Simulation summary

DFT-LDA run on Rb2NaAgTiTe4 in C222 finished: hole mass (harmonic mean over directions) = 0.575 m_e
r2SCAN+SOC run on Fr3CuAg2Sb2 in C2/m finished: hole mass (harmonic mean over directions) = 0.772 m_e
r2SCAN+D4 run on CaGaAsO in P6_3mc, under +2.25% shear between [0001] and [1-100] finished: hole mass (harmonic mean over directions) = 0.237 m_e, energy relative to the unstrained cell = 1.038 meV/atom, shear stress = 0.781 GPa
SG4 run on Ba2SrSiO5 in I4/mcm (remark: doubtful) finished: hole mass (harmonic mean over directions) = 1.147 m_e
GAM run on KYbBr3 in Pm-3m, (111) biaxial strain, ε = +1.5% (remark: doubtful) finished: hole mass (harmonic mean over directions) = 1.497 m_e
DFT (PBEsol) run on LiAgAl2S4 in I-4 finished: hole mass (harmonic mean over directions) = 1.591 m_e, shear modulus (Hill average) = 21.99 GPa, Young's modulus (Hill average) = 58.67 GPa, elastic constant C11 = 78.93 GPa, elastic constant C12 = 46.53 GPa
DFT-LDA run on BaAlSnH in P3m1 finished: hole mass (harmonic mean over directions) = 0.471 m_e
optB88-vdW run on SrZnAl2O5 in C2 finished: hole mass (harmonic mean over directions) = 2.286 m_e
MS0 run on SrZn7O8 in P3m1 finished: hole mass (harmonic mean over directions) = 0.727 m_e
DFT (r2SCAN) run on LuSi2TaO8 in I-4m2 (remark: doubtful: two programs disagree under PBEsol) finished: hole mass (harmonic mean over directions) = 4.299 m_e
DFT (r2SCAN) run on LaAl4ScO9 in Cm (remark: doubtful) finished: hole mass (harmonic mean over directions) = 3.450 m_e
DFT (PBEsol) run on CuIn4AlTe8 in P-42m finished: hole mass (harmonic mean over directions) = 0.157 m_e